DFT results

MEAM (force field) gives Pd2Ni3 (Immm) a volume of the unit cell (Z = 2) of 126.4 Å³ and a volume per atom of 12.64 Å³.
hybrid DFT (HSE06) gives Ag$_2$Te$_2$Se (C2/m, no. 12) a volume of the unit cell of 262.8 Å³ and a number of formula units Z of 2.
DFT (r2SCAN) predicts that Zr$_6$PdBi$_2$ (P$\bar{6}$2m, no. 189) has a volume of the unit cell of 204.8 Å³, a number of atoms in the cell of 9 and a volume per atom of 22.75 Å³.
DFT-PBEsol predicts that ZrNbC2 (R-3m) has a volume of the unit cell (hexagonal axes, 12 atoms) of 141.0 Å³.
DFT-PBEsol gives Mn$_2$Al (Fmmm, no. 69) (remark: doubtful: it relaxed to a cell whose proportions differ from the given one's by over 8%) a volume of the unit cell (Z = 4) of 134.5 Å³.
MACE-MPA-0 (machine-learned potential) predicts that manganochromite (MnCr$_2$O$_4$) has a volume of the unit cell of 636.5 Å³, a number of formula units Z of 8 and a volume per atom of 11.37 Å³.
DFT-PBEsol predicts that LiBaZnF$_6$ (P312, no. 149) has a volume of the unit cell (9 atoms) of 130.2 Å³ and a volume per atom of 14.46 Å³.
DFT (r2SCAN) predicts that CoSn$_4$ (Ccce, no. 68) has a volume of the unit cell of 447.4 Å³, a number of atoms in the cell of 20 and a volume per atom of 22.37 Å³.
PET-MAD-S 1.6 (machine-learned potential) gives Sr$_2$Zr$_2$Ir$_4$Ga (C2/m, no. 12) (remark: doubtful: it relaxed to a cell whose proportions differ from the given one's by over 8%) a volume of the unit cell (Z = 2) of 370.6 Å³.
r2SCAN+U+rVV10 gives ZnMnF$_5$ (C2/c, no. 15) a volume of the unit cell (Z = 4) of 352.5 Å³.
r2SCAN+rVV10 predicts that MoO3 (P31m) has a volume of the unit cell of 182.4 Å³, a number of atoms in the cell of 12 and a volume per atom of 15.20 Å³.
DFT (r2SCAN) gives VHf$_2$NbC$_4$ (Pmmm, no. 47) a volume of the unit cell of 90.61 Å³ and a number of formula units Z of 1.
DFT (r2SCAN) gives WMnP (P2$_1$/m, no. 11) a volume of the unit cell (18 atoms) of 225.9 Å³.
vdW-DF2 gives hexagonal FeGe a volume of the unit cell (Z = 3) of 94.68 Å³.
N12 gives Ba$_2$SrB$_2$O$_6$ (C2/m, no. 12) a volume of the unit cell (22 atoms) of 317.4 Å³ and a volume per atom of 14.43 Å³.
DFT-PBEsol predicts that Y$_2$In$_2$S (R$\bar{3}$m, no. 166) has a volume of the unit cell (hexagonal axes, 15 atoms) of 382.8 Å³ and a volume per atom of 25.52 Å³.
PET-OMAD-S (machine-learned potential) gives In2GaAlO6 (P-6m2) a volume of the unit cell (10 atoms) of 112.6 Å³ and a volume per atom of 11.26 Å³.
PET-OMat-S (machine-learned potential) gives TiTa$_2$NbO$_8$ (Cmmm, no. 65) a volume of the unit cell of 284.2 Å³, a number of atoms in the cell of 24 and a volume per atom of 11.84 Å³.
DFT-PBEsol predicts that Ta$_2$Al (I4/mmm, no. 139) has a volume of the unit cell (Z = 2) of 102.2 Å³.
r2SCAN+rVV10 gives MgIrRuNiC (Pmmm, no. 47) a volume of the unit cell (Z = 1) of 61.64 Å³.
DFT-PBEsol predicts that Li$_3$Sb (Immm, no. 71) has a volume of the unit cell of 136.5 Å³ and a number of formula units Z of 2.
DFT (r2SCAN) predicts that Li$_2$TaAl (F$\bar{4}$3m, no. 216) has a volume of the unit cell (16 atoms) of 251.8 Å³.
DFT (r2SCAN) predicts that BaSr5Ca2 (Pbam) has a volume of the unit cell (16 atoms) of 867.0 Å³ and a volume per atom of 54.19 Å³.
DFT-PBEsol predicts that KMn$_3$O$_6$ (C2/m, no. 12) has a volume of the unit cell (Z = 2) of 264.6 Å³.